First-principles data

| compound | symmetry | case | theory | remark | result |
|---|---|---|---|---|---|
| lanthanum tantalum silicide (LaTaSi3) | - | (11-20)-oriented film, with a thickness of about 9 Å, orientation given in the ordered crystal's own axes | PBEsol | - | a-axis lattice constant 5.719 Å; lattice parameter b 10.70 Å; average nearest-neighbor distance 2.553 Å; distance between the outermost atomic planes 8.597 Å |
| zincblende BeS | F-43m | ε_biax = +1% in the (110) plane | HSE06 | - | lowest zone-center optical phonon frequency (negative if imaginary) 558.8 cm-1 |
| PbGe13Si2 | P3m1 | - | PET-OMAD-S (machine-learned potential) | without LO-TO splitting | highest-frequency Γ mode without LO–TO splitting 370 cm-1 |
| cerium titanium aluminum oxide (Ce2TiAlO6) | R-3 | - | HSE06 | - | magnetic moment 0.3 μB per atom |
| intermetallic TiNiIrAl | F-43m | - | r2SCAN | - | compression modulus 211 GPa |
| intermetallic Y2GaBi | Cmcm | - | r2SCAN+rVV10 | - | ε2 at 0.5 eV excluding the intraband (Drude) term 16; ε2 at 0.75 eV excluding the intraband (Drude) term 17; ε2 at 1 eV excluding the intraband (Drude) term 21; ε2 at 1.25 eV excluding the intraband (Drude) term 14; ε2 at 1.5 eV excluding the intraband (Drude) term 14; ε2 at 2 eV excluding the intraband (Drude) term 16 |
| nickel palladium telluride (NiPdTe2) | Immm | - | r2SCAN+rVV10 | - | calculated bandgap 0.0 eV |
| nickel platinum selenide (Ni3PtSe8) | R-3m | - | r2SCAN+rVV10 | - | cell volume per atom 20 A^3/atom |
| CsNi2S3 | P-3m1 | - | r2SCAN | - | modulus of the sulfur nuclear quadrupole coupling e²Qq/h 6.87 MHz; maximum sulfur nuclear quadrupole resonance (NQR) frequency 3.64 MHz |
| CaScO4B | Pnma | - | Boltzmann equation in r2SCAN | - | ratio of coherence conductivity κc to total lattice thermal conductivity κL at room temperature (BTE with the r2SCAN functional) 21.73 %; lattice thermal conductivity anisotropy ratio κ_max/κ_min at room temperature (BTE, r2SCAN) 1.68; κ_lat along the lowest-conductivity axis (T = 300 K, BTE, r²SCAN) 2.53 W/m·K; average frequency-normalised phonon linewidth at room temperature (Boltzmann transport, r2SCAN) 5.13 %; r²SCAN-calculated mean κph at room temperature 3.19 W/m·K |
| LiTb5Sn3 | P63/mcm | - | r2SCAN | - | compression modulus 62 GPa |
| Cu2MgSiTeSe3 | Cm | - | r2SCAN + SOC | The undoped crystal's own electrons and holes change the coefficient by 10 μV/K or more up to 10¹⁸ per cm³ at 900 K, and the second set's often at heavier doping and lower temperature too. Those values hang on the gap, and on giving electrons and holes the same relaxation time. r2SCAN usually makes a gap too narrow. HSE06 gives these bands a gap of 1.70 eV | σ/τ at zero doping and T = 600 K 0.00011 ×10¹⁸ per Ω m s; σ/τ at zero doping and T = 900 K 0.0075 ×10¹⁸ per Ω m s |